formula & symmetry & case & method & result \\
\hline
Na3TiF8 & Cmcm & - & DFT (r2SCAN) & E_above_hull 26 meV per atom; E_coh 4.32 eV per atom; ρ 2.80 g/cc \\
K4BaF6 & R-3c & - & DFT (r2SCAN) & average net Bader charge per K atom 0.89 e; average net Bader charge per Ba atom 1.64 e; average net Bader charge per F atom -0.87 e \\
C36H34CoN2O6 & P-1 & - & r²SCAN+rVV10 & effective hole mass m_h parallel to [110] 6.8 m_e \\
AlGaSnI6 & R3 & +1% uniaxial strain along [1-100] & r²SCAN+D3(BJ) & lattice constant c 23.38 angstrom; ρ 4.372 g/cc; mean NN distance 2.628 angstrom; shortest I–X distance (X in the first shell) 2.559 angstrom; distance from iodine to the furthest atom in its first coordination sphere 2.667 angstrom; mean lateral strain ε_lat -0.199 % \\